First-principles data

1. LiMn2S4 (space group Fd-3m): PBE (remark: other calculations of this phase find no net moment) total spin moment 5.04 μB/formula unit
2. hexagonal BaSmO(BO3) (space group P-6m2, No. 187): PBEsol (remark: 4f moments left out) total spin moment 0.00 μB/formula unit
3. hexagonal KCuS (space group P6_3/mmc, No. 194): r²SCAN+rVV10 total spin moment 0.00 μB/formula unit
4. Rb2AuNiF6 (space group Fm-3m): WC (remark: another spin order may be lower) total spin moment 1.0 μB/formula unit
5. LaMnO3 (space group Pm-3m): LDA total spin moment 3.44 μB/formula unit
6. cubic Th3TlC (space group Pm-3m, No. 221): r2SCAN total spin moment 0.00 μB/formula unit
7. tetragonal Pd5GaAl2 (space group I4/mmm, No. 139): r2SCAN total spin moment 0.00 μB/formula unit
8. monoclinic Gd2CuS4 (space group C2/m, No. 12): PBE total spin moment 0.00 μB/formula unit
9. orthorhombic Ba6Mn5OS15 (space group C222_1, No. 20): r2SCAN total spin moment 0.00 μB/formula unit
10. orthorhombic PdBi (space group Cmcm, No. 63): r²SCAN+rVV10 total spin moment 0.00 μB/formula unit
11. monoclinic Sr2SnB6S12 (space group Cc, No. 9): LDA total spin moment 0.00 μB/formula unit
12. hexagonal Mn3Si (space group P6_3/mmc, No. 194): PBEsol (remark: not the ground state) total spin moment 3.97 μB/formula unit
13. monoclinic Cd6GaCr16GeAsS31 (space group Cm, No. 8): r2SCAN total spin moment 48.00 μB/formula unit
14. trigonal CaB2TeO6 (space group P3_2, No. 145): r2SCAN total spin moment 0.00 μB/formula unit
15. CsReF6 (space group R-3): rMGGAC total spin moment 2.00 μB/formula unit
16. TlPbLuF6 (space group P-6): HSE06 total spin moment 0.00 μB/formula unit
17. monoclinic VMoO5 (space group Cm, No. 8): r²SCAN+U+rVV10 total spin moment 1.00 μB/formula unit
18. trigonal Pt2Hg (space group P-3m1, No. 164): optB86b-vdW total spin moment 0.00 μB/formula unit
19. monoclinic AgAu3I4 (space group C2/m, No. 12): r²SCAN+rVV10 total spin moment 0.00 μB/formula unit
20. tetragonal PbZn31Te32 (space group P-4m2, No. 115): r²SCAN+rVV10 total spin moment 0.00 μB/formula unit
21. tetragonal Sr2SnO4 (space group P4_2/ncm, No. 138): HSE06 total spin moment 0.00 μB/formula unit
22. Hf2SnN MAX phase (space group P6_3/mmc, No. 194): r2SCAN total spin moment 0.00 μB/formula unit
23. TiIr2O7 (space group P21): r²SCAN+rVV10 total spin moment 0.00 μB/formula unit
24. triclinic MoFe11C4 (space group P1, No. 1): r2SCAN total spin moment 26.15 μB/formula unit